Calculated properties

Compound & Symmetry & Method & Result \\
\hline
In2NP & Pmn2_1 & PET-OMat-S (machine-learned potential) & volume of the conventional unit cell (Z = 2) 165.4 Å³; volume per atom 20.68 Å³ \\
Mn-V-Co-In compound MnVCo6In4 & C2/m & DFT-PBEsol & volume of the conventional unit cell (24 atoms) 324.4 Å³ \\
lithium hafnium oxide (Li2HfO3) & C2/m & DFT-PBE & volume of the conventional unit cell (12 atoms) 131.4 Å³; volume per atom 10.95 Å³ \\
K3RhH4F10 & P-1 & r2SCAN+rVV10 & volume of the conventional unit cell 246.1 Å³; number of atoms in the cell 18 \\
W3SeS & Cmcm & rVV10 & volume of the conventional unit cell (Z = 4) 361.5 Å³ \\
calcium gold arsenide (Ca2AuAs) & Fm-3m & DFT (LDA) & volume of the conventional unit cell 349.2 Å³; number of formula units Z 4 \\
β-TaON & P21/c & DFT-PBE & volume of the conventional unit cell (Z = 4) 130.3 Å³ \\
ordered Hf0.5Ti0.5O2 & I4_1md & DFT-PBEsol & volume of the conventional unit cell (24 atoms) 275.2 Å³; volume per atom 11.47 Å³ \\
NaMoCl6 & P-1 & r2SCAN+U+rVV10 & volume of the conventional unit cell (8 atoms) 196.5 Å³ \\
magnesium niobium oxide (Mg4Nb2O9) & P-3c1 & DFT-r2SCAN & volume of the conventional unit cell (30 atoms) 321.6 Å³ \\
lithium aluminum tungsten oxide (LiAlW2O8) & P2 & DFT-r2SCAN & volume of the conventional unit cell (12 atoms) 122.8 Å³ \\
V-W-Cr compound V4WCr & P4/mmm & DFT-PBEsol & volume of the conventional unit cell 78.32 Å³; number of formula units Z 1; volume per atom 13.05 Å³ \\
thorium aluminum silicide (Th3Al3Si) & Imm2 & DFT-PBEsol & volume of the conventional unit cell 334.7 Å³; number of formula units Z 2 \\
C6H9AsO6 & R3c & DFT-r2SCAN & volume of the conventional unit cell (hexagonal axes) 1430 Å³; number of formula units Z 6 \\
strontium gallium nitride (Sr3GaN3) & P6_3/m & PW91 & volume of the conventional unit cell 274.2 Å³; number of atoms in the cell 14 \\
tantalum niobium oxide (Ta5NbO15) & P1 & SevenNet-0+D3(BJ) (machine-learned potential) & volume of the conventional unit cell 274.6 Å³; number of formula units Z 1 \\
SbGa2As3 & P3m1 & DFT-r2SCAN & volume of the conventional unit cell 159.4 Å³; number of formula units Z 1 \\
Bi3AsS3 & P2_1/m & r2SCAN+D4 & volume of the conventional unit cell (Z = 2) 382.5 Å³ \\
In3GaSe3S & P3m1 & PBE+D3(BJ) & volume of the conventional unit cell 217.7 Å³; number of formula units Z 1 \\
iron gallium vanadium oxide (FeGaV2O8) & C2/m & r2SCAN+U & volume of the conventional unit cell 280.8 Å³; number of formula units Z 2; volume per atom 11.70 Å³ \\
Rb3Ga(IO3)6 & P-1 & DFT-r2SCAN & volume of the conventional unit cell 475.7 Å³; number of formula units Z 1; volume per atom 16.99 Å³ \\
CuC5N3H4S & P2_1 & PBE+D3(BJ) & volume of the conventional unit cell (Z = 2) 318.1 Å³ \\
YLuNb2O8 & I-4 & WC & volume of the conventional unit cell 286.6 Å³; number of formula units Z 2; volume per atom 11.94 Å³ \\
BeZn2STeSe & C2 & PET-MAD-S 1.6 (machine-learned potential) & volume of the conventional unit cell (24 atoms) 515.1 Å³ \\
Mg4S2SeTe & P4mm & SCAN+rVV10 & volume of the conventional unit cell (8 atoms) 164.5 Å³ \\
Ru-Pt-Al compound Ru2PtAl3 & Cmmm & DFT-HSE06 & volume of the conventional unit cell (12 atoms) 160.3 Å³; volume per atom 13.36 Å³ \\
As6S5 & P1 & r2SCAN+rVV10 & volume of the conventional unit cell 847.8 Å³; number of formula units Z 3 \\
K-Cu-Sn compound KCuSn3 & I4mm & DFT-PBE & volume of the conventional unit cell (Z = 2) 272.4 Å³ \\
Xe & Pm-3n & SevenNet-l3i5+D3(BJ) (machine-learned potential) & volume of the conventional unit cell (8 atoms) 498.5 Å³; volume per atom 62.31 Å³ \\
ZnCdGa4O8 & F-43m & DFT-PBEsol & volume of the conventional unit cell 614.9 Å³; number of atoms in the cell 56 \\
Rh-Cu-Al compound RhCuAl2 & P4/mmm & DFT-PBE & volume of the conventional unit cell (Z = 1) 54.25 Å³ \\
Rh2AlSi & Fm-3m & DFT-PBE & volume of the conventional unit cell (Z = 4) 212.8 Å³ \\